{"compound": "P_Si at the IrSi(001)/Si(111) interface", "system": "0.65×10¹⁴ atoms/cm²", "method": "r²SCAN", "remark": "an idealized interface; this method failed its lab check", "change in electron barrier height upon doping [eV]": -0.25}
{"compound": "Zr2Sb(110) surface", "space_group": "I4/mmm, tetragonal", "system": "outermost layer Zr, subsurface ZrSb", "method": "r²SCAN", "workfunction [eV]": 3.51}
{"compound": "BaLaMn2S5", "space_group": "P4/mmm, tetragonal", "system": "under biaxial strain of -0.75% in the (001) plane", "method": "r²SCAN", "density of states N(E) averaged over approximately EF ± 0.2 eV [states/eV per atom]": 0.169, "spin polarisation in the vicinity of the Fermi level [%]": 69.18, "max. atomic spin moment ms [Bohr magnetons]": 3.921}
{"compound": "Ca2As(001) surface", "space_group": "I4/mmm, tetragonal", "system": "outermost layer Ca, subsurface As", "method": "r2SCAN+rVV10", "average surface stress (fxx + fyy)/2 (positive in tension) [N/m]": 1.2}
{"compound": "LaIr6Si4", "space_group": "P-6m2, hexagonal", "method": "r²SCAN", "shear modulus of elasticity [GPa]": 115, "elastic modulus (E) [GPa]": 300, "Poisson ratio (ν)": 0.30, "ρ [g/cc]": 14.1, "incompressibility K [GPa]": 251, "universal elastic anisotropy (AU)": 0.04}
{"compound": "La4BiTe3", "space_group": "I4/mmm, tetragonal", "method": "r2SCAN+rVV10", "bulk resistivity times mean free path along the axis where the product is largest [×10⁻¹⁶ Ω m²]": 22.1}
{"compound": "TaGaF6", "space_group": "Fm-3m, cubic", "method": "r2SCAN+SOC", "directionally averaged hole effective mass (harmonic mean) [m_e]": 1.025}
{"compound": "TlPaBr6", "space_group": "C2/m, monoclinic", "method": "r2SCAN+rVV10", "E above hull [meV/atom]": 0.0, "cohesive energy Ec [eV/atom]": 3.70, "ρ [g/cc]": 5.19, "SOC-corrected formation energy [eV/atom]": -1.422}
{"compound": "SnGe2SiSe8", "space_group": "P-4, tetragonal", "system": "under biaxial strain of -0.5% in the (100) plane", "method": "MACE-MPA-0 (machine-learned potential)", "atomic volume [A^3/atom]": 29.5}
{"compound": "wurtzite gallium nitride", "system": "Al substituting for Ga adjacent to Li substituting for Ga (Al_Ga–Li_Ga)", "method": "r²SCAN", "Eb (energy released on pairing) for Al_Ga⁰ + Li_Ga¹⁺ -> (Al_Ga-Li_Ga)¹⁺ [eV]": -0.01, "Eb (energy released on pairing) for Al_Ga⁰ + Li_Ga⁰ -> (Al_Ga-Li_Ga)⁰ [eV]": 0.03, "Eb (energy released on pairing) for Al_Ga⁰ + Li_Ga¹⁻ -> (Al_Ga-Li_Ga)¹⁻ [eV]": 0.04, "Eb (energy released on pairing) for Al_Ga⁰ + Li_Ga²⁻ -> (Al_Ga-Li_Ga)²⁻ [eV]": 0.04}
{"compound": "La2Rh3Bi2", "space_group": "I213, cubic", "method": "r²SCAN", "imaginary part of the dielectric constant due to interband transitions at 3 eV": 13, "imaginary part of the dielectric constant due to interband transitions at 5 eV": 10}
{"compound": "Sc3WRe5", "space_group": "P63/mcm, hexagonal", "method": "r²SCAN", "B0 [GPa]": 231}
{"compound": "Ru3OsTe4Se4", "space_group": "C2/m, monoclinic", "system": "uniaxially strained by -0.75% along [100]", "method": "HSE06", "theoretical minimum direct band gap [eV]": 0.958}
{"compound": "CsAlF4·2H2O", "space_group": "C2/c, monoclinic", "method": "r²SCAN", "hole effective mass at 6° from [101] [m_e]": 6.9, "mh* along b [m_e]": 38}
{"compound": "ZnB3O4(OH)3(100) surface", "space_group": "P21/c, monoclinic", "system": "outermost layer O, subsurface BH", "method": "r²SCAN", "theoretical surface gap [eV]": 5.09}
{"compound": "Cu2CrSiSe4", "space_group": "Pmn21, orthorhombic", "method": "PBEsol+DMFT", "largest long-lived d-shell local moment in the paramagnetic state [Bohr magnetons]": 4.443, "max. d-shell μ_inst [Bohr magnetons]": 4.511}